When TlMnFeCl5 (space group P-1) is calculated with r2SCAN+U+rVV10, the formation enthalpy is -1.34 eV per atom.
When trigonal potassium indium tungstate (KInW2O8) (space group P-3m1, #164) is calculated with optB88-vdW (remark: doubtful: it includes the strain energy of another functional's geometry), the formation enthalpy is -2.25 eV per atom.
We ran r2SCAN on monoclinic LaPdAu3 (space group P21/m, #11) and found that its formation enthalpy is -0.63 eV per atom.
We ran HSEsol on orthorhombic barium nickel fluoride (BaNiF4) (space group Cmc21, #36) and found that its formation enthalpy is -3.27 eV per atom.